[r²SCAN] YScO2(O2) (P-1): cell volume V (Z = 2) = 139.9 Å³